{"compound": "Ba3 F4 Te1", "space_group": "P4/mmm, No. 123", "method": "r2SCANh", "volume of the conventional unit cell (Z = 1) [Å³]": 193.4, "volume per atom [Å³]": 24.17}